Simulation summary

r2SCAN+rVV10 run on GeF2 (P212121, #19) finished: unit-cell volume (Z = 4) = 182.2 Å³, volume per atom = 15.18 Å³
r2SCAN+U run on Sr9FeO10 (P21/m) finished: unit-cell volume (Z = 2) = 679.2 Å³, volume per atom = 16.98 Å³
HISS run on RhNi2Ag3 (P4/mmm, #123) (remark: doubtful) finished: unit-cell volume (Z = 1) = 93.12 Å³, volume per atom = 15.52 Å³
r2SCAN+rVV10 run on BiMnO3 (C2/c) finished: unit-cell volume = 480.4 Å³, number of atoms in the cell = 40
PBEsol run on SnSe2 (P42/mnm, #136) finished: unit-cell volume = 164.5 Å³, number of formula units Z = 2, volume per atom = 27.42 Å³
LDA run on In3AsS2Se4 (Cm, #8) finished: unit-cell volume = 455.8 Å³, number of formula units Z = 2
PBEsol+D3(BJ) run on Si2SeS3 (C2) finished: unit-cell volume = 253.9 Å³, number of formula units Z = 2, volume per atom = 21.15 Å³
r2SCAN run on NaIn (Fd-3m, #227) finished: unit-cell volume (Z = 8) = 392.6 Å³, volume per atom = 24.54 Å³
SevenNet-l3i5 (machine-learned potential) run on Cs3KRb2O6 (Imm2, #44) finished: unit-cell volume = 605.7 Å³, number of atoms in the cell = 24
r2SCAN+U run on SrCoTeO6 (P312) finished: unit-cell volume = 119.3 Å³, number of formula units Z = 1
r2SCAN+rVV10 run on Cs2C14Te3 (P-1) finished: unit-cell volume = 779.8 Å³, number of formula units Z = 2
r2SCAN run on BaAg2SiSe4 (I222, #23) finished: unit-cell volume = 423.6 Å³, number of atoms in the cell = 16
r2SCAN run on Y2Cu5Bi (P-6m2, #187) finished: unit-cell volume (Z = 1) = 162.7 Å³
vdW-DF3-opt2 run on C40 CrSi2 (P6222) finished: unit-cell volume = 106.2 Å³, number of atoms in the cell = 9
r2SCAN run on Li2SrSiO4 (P3121) finished: unit-cell volume (Z = 3) = 270.7 Å³, volume per atom = 11.28 Å³
PET-MAD-S 1.6+D3(BJ) (machine-learned potential) run on Ga6PAs5 (P3m1, #156) finished: unit-cell volume (Z = 1) = 264.3 Å³
r2SCAN run on BaAl(BO3)F2 (P63/m, #176) finished: unit-cell volume = 193.8 Å³, number of atoms in the cell = 16, volume per atom = 12.11 Å³
r2SCAN run on Pt2CuZn (R-3m, #166) finished: unit-cell volume (hexagonal axes, Z = 3) = 168.6 Å³, volume per atom = 14.05 Å³
MACE-MPA-0 (machine-learned potential) run on Ag2Ni3Sn2 (R-3m, #166) finished: unit-cell volume (hexagonal axes) = 342.1 Å³, number of atoms in the cell = 21
r2SCAN run on K2O2 (Immm, #71) finished: unit-cell volume (Z = 2) = 151.5 Å³
r2SCAN+D3(BJ)-ATM+SOC run on wurtzite AlSb finished: unit-cell volume (Z = 2) = 116.4 Å³, volume per atom = 29.10 Å³
PBEsol run on CaMgPb2P4 (I-4, #82) finished: unit-cell volume (16 atoms) = 452.0 Å³
PBEsol run on AuLiCuPSe4 (I-4) finished: unit-cell volume = 347.6 Å³, number of atoms in the cell = 16
r2SCAN run on CaCrF6 (R-3, #148) finished: unit-cell volume (hexagonal axes) = 343.2 Å³, number of formula units Z = 3